DFT results

With r2SCAN and r2SCAN+rVV10, we obtain for Ga4Sb3As [I-42m] a max. polar LO freq. of 255 cm-1.
Calculations on Y3GaO6 [Cmc21] with DFT (r2SCAN) yield a max. polar LO freq. of 693 cm-1.
Calculations on ScGaO3 [R-3] with DFT (r2SCAN) yield a max. polar LO freq. of 718 cm-1.
With DFT (r2SCAN), we obtain for Ba2CdWO6 [C2/m] a max. polar LO freq. of 722 cm-1.
With DFT (r2SCAN), we obtain for chalcopyrite BeGeN2 a max. polar LO freq. of 924 cm-1.
With r2SCAN+U and HSE06, we obtain for Co(SO4)F [P-1] a max. polar LO freq. of 1253 cm-1.
Calculations on MnMoN2 [Pbcm] with r2SCAN and PBEsol+U yield a max. polar LO freq. of 667 cm-1.
With DFT (r2SCAN), we obtain for Zn2Ti3O8 [C2/m] a max. polar LO freq. of 751 cm-1.